Simulation summary

[r2SCAN+rVV10] RbAgB2Cl8 (R-3): number of electrons in occupied 4p states per Rb atom = 6.0, centre of gravity of the occupied Rb 4p states with respect to the top of the valence band = -9.11 eV, number of electrons in occupied 4d states per Ag atom = 9.9, centre of gravity of the occupied Ag 4d states with respect to the top of the valence band = -1.47 eV, number of electrons in occupied 2p states per B atom = 2.1, number of electrons in occupied 3p states per Cl atom = 5.3
[DFT (r2SCAN)] RhInSn3 (C2/m): number of electrons in occupied 4d states per Rh atom = 8.5, centroid of the occupied Rh 4d PDOS (EF = 0) = -2.74 eV, number of electrons in occupied 5s states per In atom = 1.2, centroid of the occupied In 5s PDOS (EF = 0) = -5.25 eV, number of electrons in occupied 5p states per In atom = 1.8, centroid of the occupied In 5p PDOS (EF = 0) = -3.79 eV
[DFT (r2SCAN)] Hf-Pd-Ag-In compound HfPdAgIn (F-43m): number of electrons in occupied 5d states per Hf atom = 3.0, centroid of the occupied Hf 5d PDOS (EF = 0) = -2.53 eV, number of electrons in occupied 4d states per Pd atom = 9.2, centroid of the occupied Pd 4d PDOS (EF = 0) = -3.51 eV, number of electrons in occupied 4d states per Ag atom = 9.7, centroid of the occupied Ag 4d PDOS (EF = 0) = -5.76 eV
[DFT (r2SCAN)] Cr-Ni-Pd compound CrNi2Pd (P4/mmm): number of electrons in occupied 3d states per Cr atom = 5.0, centroid of the occupied Cr 3d PDOS (EF = 0) = -2.22 eV, number of electrons in occupied 3d states per Ni atom = 8.8, centroid of the occupied Ni 3d PDOS (EF = 0) = -1.87 eV, number of electrons in occupied 4d states per Pd atom = 9.3, centroid of the occupied Pd 4d PDOS (EF = 0) = -3.84 eV
[r2SCAN+rVV10] Tl5GaBr6 (thallium gallium bromide) (C2/m): number of electrons in occupied 4p states per Br atom = 5.3, centre of gravity of the occupied Br 4p states with respect to the top of the valence band = -2.30 eV
[r2SCAN+rVV10] La6SbS5 (C2/m): number of electrons in occupied 5d states per La atom = 2.1, number of electrons in occupied 4f states per La atom = 0.2, centroid of the occupied La 4f PDOS (EF = 0) = -2.35 eV, number of electrons in occupied 5s states per Sb atom = 1.4, centroid of the occupied Sb 5s PDOS (EF = 0) = -9.37 eV, number of electrons in occupied 5p states per Sb atom = 3.6
[DFT (r2SCAN)] Pd-Ag-Au compound PdAg2Au3 (Fddd): number of electrons in occupied 4d states per Pd atom = 9.5, centroid of the occupied Pd 4d PDOS (EF = 0) = -2.04 eV, number of electrons in occupied 4d states per Ag atom = 9.9, centroid of the occupied Ag 4d PDOS (EF = 0) = -4.48 eV, number of electrons in occupied 5d states per Au atom = 9.8, centroid of the occupied Au 5d PDOS (EF = 0) = -4.23 eV
[DFT (r2SCAN)] Sr-Ru-Ir-Sn compound SrRuIrSn2 (P4/nmm): number of electrons in occupied 4d states per Ru atom = 7.7, centroid of the occupied Ru 4d PDOS (EF = 0) = -1.45 eV, number of electrons in occupied 5d states per Ir atom = 8.3, centroid of the occupied Ir 5d PDOS (EF = 0) = -2.44 eV, number of electrons in occupied 5s states per Sn atom = 1.4, centroid of the occupied Sn 5s PDOS (EF = 0) = -7.74 eV
[r2SCAN+rVV10] Tl3Ce3PaS8 (thallium cerium protactinium sulfide) (R-3m): number of electrons in occupied 6s states per Tl atom = 1.9, centre of gravity of the occupied Tl 6s states with respect to the top of the valence band = -5.45 eV, number of electrons in occupied 6p states per Tl atom = 0.8, number of electrons in occupied 5d states per Ce atom = 1.7, number of electrons in occupied 4f states per Ce atom = 1.2, centre of gravity of the occupied Ce 4f states with respect to the top of the valence band = -0.56 eV
[DFT (r2SCAN)] LaPtZnGe2 (lanthanum platinum zinc germanide) (P4/nmm): number of electrons in occupied 3d states per Zn atom = 9.9, centroid of the occupied Zn 3d PDOS (EF = 0) = -7.71 eV, number of electrons in occupied 4s states per Ge atom = 1.5, centroid of the occupied Ge 4s PDOS (EF = 0) = -9.01 eV, number of electrons in occupied 4p states per Ge atom = 3.1, centroid of the occupied Ge 4p PDOS (EF = 0) = -3.42 eV
[DFT (r2SCAN)] Ba-Pt-Cu-In compound Ba2Pt4CuIn3 (P-4m2): number of electrons in occupied 5s states per In atom = 1.4, centroid of the occupied In 5s PDOS (EF = 0) = -5.81 eV, number of electrons in occupied 5p states per In atom = 2.2, centroid of the occupied In 5p PDOS (EF = 0) = -3.08 eV
[DFT (r2SCAN)] BaLa2ZnO5 (barium lanthanum zinc oxide) (I4/mcm): number of electrons in occupied 3d states per Zn atom = 9.9, centre of gravity of the occupied Zn 3d states with respect to the top of the valence band = -4.89 eV, number of electrons in occupied 2p states per O atom = 5.0, centre of gravity of the occupied O 2p states with respect to the top of the valence band = -1.66 eV
[r2SCAN+rVV10] Cs2Ag2Se3 (cesium silver selenide) (C2/c): number of electrons in occupied 5p states per Cs atom = 6.0, centre of gravity of the occupied Cs 5p states with respect to the top of the valence band = -9.20 eV, number of electrons in occupied 4d states per Ag atom = 9.8, centre of gravity of the occupied Ag 4d states with respect to the top of the valence band = -4.09 eV, number of electrons in occupied 4p states per Se atom = 4.8, centre of gravity of the occupied Se 4p states with respect to the top of the valence band = -2.70 eV
[DFT (r2SCAN)] La2AgZn3 (Fmmm): number of electrons in occupied 3d states per Zn atom = 9.9, centroid of the occupied Zn 3d PDOS (EF = 0) = -7.32 eV
[DFT (r2SCAN)] Y-Mn-Ni-Al compound Y2MnNiAl4 (Amm2): number of electrons in occupied 4d states per Y atom = 2.2, centroid of the occupied Y 4d PDOS (EF = 0) = -2.12 eV, number of electrons in occupied 3d states per Mn atom = 5.7, centroid of the occupied Mn 3d PDOS (EF = 0) = -2.85 eV, number of electrons in occupied 3d states per Ni atom = 8.9, centroid of the occupied Ni 3d PDOS (EF = 0) = -2.08 eV
[DFT (r2SCAN)] Pd4ZnAl3 (R-3m): number of electrons in occupied 4d states per Pd atom = 9.4, centroid of the occupied Pd 4d PDOS (EF = 0) = -3.93 eV, number of electrons in occupied 3d states per Zn atom = 10, centroid of the occupied Zn 3d PDOS (EF = 0) = -7.72 eV, number of electrons in occupied 3p states per Al atom = 2.3, centroid of the occupied Al 3p PDOS (EF = 0) = -4.19 eV
[DFT (r2SCAN)] Ca3SiAs4 (Pnma): number of electrons in occupied 3p states per Si atom = 2.6, number of electrons in occupied 4s states per As atom = 1.7, centre of gravity of the occupied As 4s states with respect to the top of the valence band = -10.31 eV, number of electrons in occupied 4p states per As atom = 4.2, centre of gravity of the occupied As 4p states with respect to the top of the valence band = -2.28 eV
[r2SCAN+U] K2MnBr2F2 (I4/mmm): number of electrons in occupied 3p states per K atom = 6.0, centre of gravity of the occupied K 3p states with respect to the top of the valence band = -11.96 eV, number of electrons in occupied 3d states per Mn atom = 5.2, centre of gravity of the occupied Mn 3d states with respect to the top of the valence band = -2.33 eV, number of electrons in occupied 4p states per Br atom = 5.7, centre of gravity of the occupied Br 4p states with respect to the top of the valence band = -1.34 eV
[DFT (r2SCAN)] Y2Ti4Co3N3 (C2/c): number of electrons in occupied 2p states per N atom = 4.1, centroid of the occupied N 2p PDOS (EF = 0) = -4.88 eV
[DFT (r2SCAN)] In2O(PO4) (P-1): number of electrons in occupied 5s states per In atom = 0.7, centre of gravity of the occupied In 5s states with respect to the top of the valence band = -4.56 eV, number of electrons in occupied 5p states per In atom = 0.8, centre of gravity of the occupied In 5p states with respect to the top of the valence band = -3.79 eV, number of electrons in occupied 3p states per P atom = 1.0, centre of gravity of the occupied P 3p states with respect to the top of the valence band = -6.14 eV
[DFT (r2SCAN)] Y-Sc-Mg compound Y3ScMg (C2/m): number of electrons in occupied 4d states per Y atom = 2.2, centroid of the occupied Y 4d PDOS (EF = 0) = -1.02 eV, number of electrons in occupied 3d states per Sc atom = 1.7, centroid of the occupied Sc 3d PDOS (EF = 0) = -0.80 eV
[DFT (r2SCAN)] Hf4AlC2Bi (P-6m2): number of electrons in occupied 6s states per Bi atom = 1.7, centroid of the occupied Bi 6s PDOS (EF = 0) = -11.98 eV, number of electrons in occupied 6p states per Bi atom = 3.4, centroid of the occupied Bi 6p PDOS (EF = 0) = -4.04 eV
[r2SCAN+rVV10] VS2 (C2/m): number of electrons in occupied 3d states per V atom = 3.7, centroid of the occupied V 3d PDOS (EF = 0) = -2.96 eV, number of electrons in occupied 3p states per S atom = 4.4, centroid of the occupied S 3p PDOS (EF = 0) = -3.46 eV
[DFT (r2SCAN)] La-Ni-Sn compound La3NiSn3 (C2/m): number of electrons in occupied 5s states per Sn atom = 1.4, centroid of the occupied Sn 5s PDOS (EF = 0) = -7.36 eV, number of electrons in occupied 5p states per Sn atom = 2.8, centroid of the occupied Sn 5p PDOS (EF = 0) = -2.16 eV